DFT results

Calculations on NbTaAl in Imma with PBEsol yield a lowest optical phonon at the zone centre (negative if imaginary) of 49.66 cm⁻¹.

Calculations on 6H-cadmium iodide in P3m1 with r2SCAN+D3(BJ) yield a lowest optical phonon at the zone centre (negative if imaginary) of 13.30 cm⁻¹.

With r²SCAN, we obtain for Fe2AlSi in P4/mmm (-3.6% biaxial strain in the (100) plane, other dimensions held) a lowest optical phonon at the zone centre (negative if imaginary) of 253.3 cm⁻¹.

Calculations on Ga4AsSb3 in P3m1 (on the lattice of In4AsSb3) with r²SCAN yield a lowest optical phonon at the zone centre (negative if imaginary) of 39.98 cm⁻¹.

With MACE-MPA-0 (machine-learned potential), we obtain for Ba2TaO4 in I4/mmm a lowest optical phonon at the zone centre (negative if imaginary) of 71.67 cm⁻¹.

With r²SCAN, we obtain for ordered YFe2Si1.5Ge0.5 in Amm2 (+2.4% biaxial strain in the (001) plane, other dimensions held) a lowest optical phonon at the zone centre (negative if imaginary) of 112.8 cm⁻¹.

With r²SCAN, we obtain for FeRu3Ga12 in Amm2 (+2.4% biaxial strain in the (001) plane) a lowest optical phonon at the zone centre (negative if imaginary) of 63.69 cm⁻¹.

Calculations on ordered In2Sb0.5P0.5Bi in I-4 (+3% biaxial strain in the (001) plane) with r²SCAN yield a lowest optical phonon at the zone centre (negative if imaginary) of 35.16 cm⁻¹.

Calculations on AlNbO4 (aluminum niobate) in Pnc2 with PBEsol yield a lowest optical phonon at the zone centre (negative if imaginary) of 144.2 cm⁻¹.

Calculations on CuInSiS4 in I-4 (+1% biaxial strain in the (001) plane) with PBEsol yield a lowest optical phonon at the zone centre (negative if imaginary) of 83.28 cm⁻¹, a mean electronic relative permittivity of 7.247 and a long-wavelength refractive index (mean over directions) of 2.692.

With LDA, we obtain for MoRu3Si2 in P4/mmm a lowest optical phonon at the zone centre (negative if imaginary) of 90.74 cm⁻¹.

With r2SCAN+D3(BJ), we obtain for SiTe in Cmc21 (-3% biaxial strain in the (010) plane, other dimensions held) a lowest optical phonon at the zone centre (negative if imaginary) of 59.98 cm⁻¹.